First-principles data

Ti$_4$PdAl$_5$ (P4/mmm) / r²SCAN / magnetization M: 0.00 μB per atom
NpPt$_2$Ge$_2$ (I4/mmm) / HISS (remark: not the ground state; doubtful: it relaxed to a cell whose proportions differ from the given one's by over 8%) / theoretical electronic band gap: 0.00 eV